{"formula": "Sr2CoMoO6", "sg": "P-1", "xc": "r²SCAN+U", "density [g cm⁻³]": 5.71}
{"formula": "Cs3 I1 O5", "sg": "Cmcm", "xc": "DFT-r2SCAN", "density [g cm⁻³]": 5.05, "E_hull (compound itself excluded from the hull) [meV atom⁻¹]": -59, "cohesive energy per atom [eV per atom]": 3.19}